Calculated properties

1. Y$_2$TeS$_2$ [Immm, no. 71]: r²SCAN+rVV10 shifted to the HSE06 gap absorption threshold for vertical transitions at α = 1 μm⁻¹ 2.84 eV, calculated energy difference ΔE (absorption onset minus band gap) 0.27 eV, absorption threshold for vertical transitions at α = 10 μm⁻¹ 2.96 eV, direct contribution to the absorption coefficient at 589 nm 0.00 per μm, photovoltaic efficiency limit of a 0.5 μm film from direct optical transitions 5.7 %
2. alpha-vanadium pentoxide [Pmmn, no. 59]: r²SCAN+rVV10 shifted to the HSE06 gap absorption threshold for vertical transitions at α = 1 μm⁻¹ 3.80 eV, calculated energy difference ΔE (absorption onset minus band gap) 0.53 eV, absorption threshold for vertical transitions at α = 10 μm⁻¹ 3.92 eV, direct contribution to the absorption coefficient at 589 nm 0.00 per μm, photovoltaic efficiency limit of a 0.5 μm film from direct optical transitions 0.3 %
3. TaTiCaNaO$_6$ [Pc, no. 7]: r²SCAN shifted to the HSE06 gap absorption threshold for vertical transitions at α = 1 μm⁻¹ 4.22 eV, calculated energy difference ΔE (absorption onset minus band gap) 0.14 eV, absorption threshold for vertical transitions at α = 10 μm⁻¹ 4.52 eV, direct contribution to the absorption coefficient at 589 nm 0.00 per μm, photovoltaic efficiency limit of a 0.5 μm film from direct optical transitions 0.0 %
4. zirconium phosphite (Zr(HPO$_3$)$_2$) [P-3, no. 147]: r²SCAN+rVV10 shifted to the HSE06 gap absorption threshold for vertical transitions at α = 1 μm⁻¹ 6.60 eV, calculated energy difference ΔE (absorption onset minus band gap) 0.38 eV, absorption threshold for vertical transitions at α = 10 μm⁻¹ 6.87 eV, direct contribution to the absorption coefficient at 589 nm 0.00 per μm, photovoltaic efficiency limit of a 0.5 μm film from direct optical transitions 0.0 %
5. magnesium cyanamide (MgCN$_2$) [R-3m, no. 166]: r²SCAN shifted to the HSE06 gap absorption threshold for vertical transitions at α = 1 μm⁻¹ 6.28 eV, calculated energy difference ΔE (absorption onset minus band gap) 1.20 eV, absorption threshold for vertical transitions at α = 10 μm⁻¹ 6.69 eV, direct contribution to the absorption coefficient at 589 nm 0.00 per μm, photovoltaic efficiency limit of a 0.5 μm film from direct optical transitions 0.0 %
6. ordered K$_{0.5}$Li$_{0.5}$CaCl$_3$ [R3, no. 146]: r²SCAN+rVV10 shifted to the HSE06 gap absorption threshold for vertical transitions at α = 1 μm⁻¹ 7.06 eV, calculated energy difference ΔE (absorption onset minus band gap) 0.04 eV, absorption threshold for vertical transitions at α = 10 μm⁻¹ 7.52 eV, direct contribution to the absorption coefficient at 589 nm 0.00 per μm, photovoltaic efficiency limit of a 0.5 μm film from direct optical transitions 0.0 %
7. As6O13 [P21/m]: r²SCAN shifted to the HSE06 gap absorption threshold for vertical transitions at α = 1 μm⁻¹ 3.83 eV, calculated energy difference ΔE (absorption onset minus band gap) 0.89 eV, absorption threshold for vertical transitions at α = 10 μm⁻¹ 4.92 eV, direct contribution to the absorption coefficient at 589 nm 0.00 per μm, photovoltaic efficiency limit of a 0.5 μm film from direct optical transitions 0.4 %
8. InCs$_3$S$_3$ [C2/m, no. 12]: r²SCAN+rVV10 shifted to the HSE06 gap absorption threshold for vertical transitions at α = 1 μm⁻¹ 3.68 eV, calculated energy difference ΔE (absorption onset minus band gap) 0.19 eV, absorption threshold for vertical transitions at α = 10 μm⁻¹ 4.21 eV, direct contribution to the absorption coefficient at 589 nm 0.00 per μm, photovoltaic efficiency limit of a 0.5 μm film from direct optical transitions 0.6 %
9. C$_{17}$H$_{15}$NO [P-1, no. 2]: r²SCAN+rVV10 shifted to the HSE06 gap absorption threshold for vertical transitions at α = 1 μm⁻¹ 3.84 eV, calculated energy difference ΔE (absorption onset minus band gap) 0.05 eV, absorption threshold for vertical transitions at α = 10 μm⁻¹ 3.88 eV, direct contribution to the absorption coefficient at 589 nm 0.00 per μm, photovoltaic efficiency limit of a 0.5 μm film from direct optical transitions 0.2 %
10. Na3CoIn3O8 [R-3m]: r²SCAN+U shifted to the HSE06 gap absorption threshold for vertical transitions at α = 1 μm⁻¹ 3.16 eV, calculated energy difference ΔE (absorption onset minus band gap) 0.45 eV, absorption threshold for vertical transitions at α = 10 μm⁻¹ 3.44 eV, direct contribution to the absorption coefficient at 589 nm 0.00 per μm, photovoltaic efficiency limit of a 0.5 μm film from direct optical transitions 2.8 %
11. C$_{34}$H$_{20}$ [C2, no. 5]: r²SCAN+rVV10 shifted to the HSE06 gap absorption threshold for vertical transitions at α = 1 μm⁻¹ 2.90 eV, calculated energy difference ΔE (absorption onset minus band gap) 0.01 eV, absorption threshold for vertical transitions at α = 10 μm⁻¹ 2.91 eV, direct contribution to the absorption coefficient at 589 nm 0.00 per μm, photovoltaic efficiency limit of a 0.5 μm film from direct optical transitions 4.9 %
12. copper molybdate-III: r²SCAN shifted to the HSE06 gap absorption threshold for vertical transitions at α = 1 μm⁻¹ 3.26 eV, calculated energy difference ΔE (absorption onset minus band gap) 0.03 eV, absorption threshold for vertical transitions at α = 10 μm⁻¹ 3.45 eV, direct contribution to the absorption coefficient at 589 nm 0.00 per μm, photovoltaic efficiency limit of a 0.5 μm film from direct optical transitions 2.4 %